DFT results

tetragonal Mn-Ga compound Mn₂Ga₃ (#83)
functional: DFT-r2SCAN
energy above hull: 28 meV/atom
cohesive energy: 3.17 eV/atom
states at Fermi level: 0.30 per eV per atom
unenhanced Sommerfeld coefficient: 3.60 mJ/(mol K²)
density: 7.35 g/cm³

monoclinic V-W compound V₅W₇ (#12)
functional: DFT-r2SCAN
energy above hull: 12 meV/atom
cohesive energy: 6.67 eV/atom
states at Fermi level: 0.60 per eV per atom
unenhanced Sommerfeld coefficient: 17.0 mJ/(mol K²)
density: 14.46 g/cm³
formation energy with spin-orbit coupling: -0.068 eV/atom

TiTa6Rh (Amm2)
functional: DFT-r2SCAN
energy above hull: 36 meV/atom
cohesive energy: 7.42 eV/atom
states at Fermi level: 0.88 per eV per atom
unenhanced Sommerfeld coefficient: 16.56 mJ/(mol K²)
density: 14.92 g/cm³
formation energy with spin-orbit coupling: -0.189 eV/atom

rhombohedral Ba-Rh-Pd-In compound BaRhPd₂In₄ (#166)
functional: DFT-r2SCAN
energy above hull: 38 meV/atom
cohesive energy: 3.74 eV/atom
states at Fermi level: 0.40 per eV per atom
unenhanced Sommerfeld coefficient: 7.52 mJ/(mol K²)
density: 8.15 g/cm³